First-principles data

Bi3(Se2O5)(SeO3)3F [P2_1, monoclinic] by r2SCAN meta-GGA -> 6s-projected electron count per Bi site in the occupied bands 1.9, mean energy of the filled bismuth 6s states measured from the valence band edge -7.85 eV, 6p-projected electron count per Bi site in the occupied bands 1.2, mean energy of the filled bismuth 6p states measured from the valence band edge -4.04 eV, 4p-projected electron count per Se site in the occupied bands 2.1, mean energy of the filled selenium 4p states measured from the valence band edge -4.71 eV
Co5Ge3 [Cmmm], (001) surface, ending in Co3Ge over Co2Ge2 by r2SCAN meta-GGA -> workfunction 4.8 eV
CaGa2(SeO3)4 [P-1] by r2SCAN meta-GGA -> 4s-projected electron count per Ga site in the occupied bands 0.5, mean energy of the filled gallium 4s states measured from the valence band edge -6.70 eV, 4p-projected electron count per Ga site in the occupied bands 0.8, mean energy of the filled gallium 4p states measured from the valence band edge -4.71 eV, 4p-projected electron count per Se site in the occupied bands 2.1, mean energy of the filled selenium 4p states measured from the valence band edge -4.78 eV
intermetallic YPdPtAl [P-6m2, hexagonal] by r2SCAN meta-GGA -> average Bader charge of Y 1.80 e, average Bader charge of Pd -1.35 e, average Bader charge of Pt -2.16 e, average Bader charge of Al 1.71 e
Au(001) on LiTaO3(10−10) (lithium niobate structure) by r2SCAN+rVV10 with HSE06 band edges -> electron injection barrier 2.14 eV
Hf4N5 [I4/m], (001) surface by the study of adsorption in HSE06 (starting from r2SCAN's structures) -> H adsorption energy (HSE06) -0.043 eV
Na5ErMo4O16 [I41/a] by r2SCAN meta-GGA -> root mean square atomic displacement (O, ∥ c, 298 K) 0.111 Å, rms vibrational amplitude of oxygen in a direction perpendicular to c at 298 K 0.112 Å
Y4PdPSe2 [P2/m, monoclinic] by r2SCAN meta-GGA -> reflectance at 450 nm 34 %, reflectance at 550 nm 28 %, reflectance at 633 nm 19 %, reflectance at 650 nm 20 %
CsCaSbI6 [P312, trigonal] by r2SCAN+rVV10 -> Vzz(I) 35.9 ×10²¹ V/m², asymmetry parameter of the electric field gradient at I 0.38, size of the I NMR quadrupolar coupling CQ 597 MHz, max. NQR freq. (I) 174 MHz
intermetallic V2Mn [I4/mmm, tetragonal] by r2SCAN meta-GGA (remark: without LO-TO splitting) -> top zone-centre optical mode 371 cm^-1
intermetallic Mn4FeAl5 [P4/mmm, tetragonal] by r2SCAN meta-GGA -> incompressibility 105 GPa
intermetallic SrRuRh2Ga4 [R-3m, rhombohedral] by r2SCAN meta-GGA (remark: metallic, and in good metals electrons carry most of the heat) -> bulk modulus divided by modulus of rigidity 1.84, longitudinal acoustic velocity 4.71 km/s, transverse wave speed cT 2.64 km/s, average sound speed v_avg 2.94 km/s, TD 335 K, amorphous limit of the lattice thermal conductivity 0.82 W m⁻¹ K⁻¹